First-principles data

Au2U [#191]; DFT (LDA) (remark: not the ground state); volume of the conventional unit cell: 56.74 Å³; number of formula units Z: 1
SSb2Se2 [#166]; r2SCAN+D4; volume of the conventional unit cell (hexagonal axes): 395.4 Å³; number of formula units Z: 3
AlGaIn2O6 [#187]; SevenNet-0+D3(BJ) (machine-learned potential); volume of the conventional unit cell: 114.2 Å³; number of formula units Z: 1
Si4CGe3 [Pm]; GFN1-xTB (tight binding); volume of the conventional unit cell (16 atoms): 322.4 Å³
KS2Y [#166]; DFT (r2SCAN); volume of the conventional unit cell (hexagonal axes): 310.7 Å³; number of atoms in the cell: 12; volume per atom: 25.89 Å³
AuLaO6Ti2 [#123]; DFT-PBE; volume of the conventional unit cell (10 atoms): 120.3 Å³
lanthanum niobate (LaNbO4) [#115]; LAK; volume of the conventional unit cell (6 atoms): 77.99 Å³; volume per atom: 13.00 Å³
As2C2Ca [#2]; DFT (r2SCAN); volume of the conventional unit cell (60 atoms): 1141 Å³
low-cristobalite aluminum phosphate; DFT-PBEsol; volume of the conventional unit cell: 365.3 Å³; number of atoms in the cell: 24; volume per atom: 15.22 Å³
As2Se6Sn3 [#147]; PET-MAD-S 1.6 (machine-learned potential); volume of the conventional unit cell (11 atoms): 311.6 Å³
LiAlF4 [P-43m]; DFT-PBEsol; volume of the conventional unit cell (Z = 1): 71.27 Å³
HgS4Zn3 [#156]; Stillinger-Weber (force field); volume of the conventional unit cell: 168.5 Å³; number of formula units Z: 1
ordered Ta0.5Nb0.5 [#141]; r2SCAN+SOC; volume of the conventional unit cell (8 atoms): 144.2 Å³; volume per atom: 18.02 Å³
GdCo2IrB2 [Cmmm]; DFT (r2SCAN); volume of the conventional unit cell (12 atoms): 140.8 Å³
Na3VTe4 [I-43m]; hybrid DFT (HSE06); volume of the conventional unit cell: 495.1 Å³; number of formula units Z: 2
magnesium iodide (MgI2) [#186]; PBE+D3(BJ); volume of the conventional unit cell (Z = 2): 201.3 Å³
Cd3STe3Zn [#156]; DFT-PBEsol; volume of the conventional unit cell: 240.7 Å³; number of formula units Z: 1; volume per atom: 30.09 Å³
AlOSc3 [#221]; DFT (r2SCAN); volume of the conventional unit cell: 83.50 Å³; number of atoms in the cell: 5; volume per atom: 16.70 Å³
copper germanium sulfide (Cu2GeS3) [#36]; DFT (r2SCAN); volume of the conventional unit cell: 439.0 Å³; number of atoms in the cell: 24
Ca2Rh3Ti [#166]; DFT (r2SCAN); volume of the conventional unit cell (hexagonal axes): 328.6 Å³; number of formula units Z: 3
Sc4As3S [R-3m]; r2SCAN+rVV10; volume of the conventional unit cell (hexagonal axes, 24 atoms): 471.4 Å³
Ho3Li4S8Y [#166]; DFT (r2SCAN); volume of the conventional unit cell (hexagonal axes, 48 atoms): 969.6 Å³
Ba3Mn2O9Zr [#194]; r2SCAN+U; volume of the conventional unit cell: 400.8 Å³; number of atoms in the cell: 30
BIr6Nb2 [#225]; DFT (r2SCAN); volume of the conventional unit cell (36 atoms): 508.7 Å³